DFT results

formula	symmetry	functional	absorption cross section per particle volume (C_abs/V) for a small sphere immersed in water, 400 to 700 nm [μm²/μm³]	absorption cross section per particle volume (C_abs/V) for a small sphere immersed in water, 700 to 1350 nm [μm²/μm³]
S2 Se1 Sn3	No. 71	r2SCAN+rVV10	8.2	2.4